r2SCAN meta-GGA run on Mo4RhB4 in C2/m, No. 12 finished: conventional cell volume (54 atoms) = 580.0 Å³
PET-OMat-S (machine-learned potential) run on Hf2ZrWO8 in P-4m2, No. 115 finished: conventional cell volume (Z = 1) = 132.9 Å³, volume per atom = 11.08 Å³
r2SCAN meta-GGA run on LaNd2SnO in P4/mmm, No. 123 finished: conventional cell volume (5 atoms) = 125.3 Å³, volume per atom = 25.05 Å³
DFT (PBEsol) run on CsRbSnF6 in P3m1 finished: conventional cell volume = 162.9 Å³, number of formula units Z = 1, volume per atom = 18.09 Å³